formula & space group & theory & result \\
\hline
monoclinic Ag5F8 & C2/m & DFT (r2SCAN) & unit cell volume (26 atoms) 400.7 Å³; volume per atom 15.41 Å³ \\
413 MAX phase AlTi4N3 & - & HSEsol & unit cell volume (16 atoms) 173.8 Å³ \\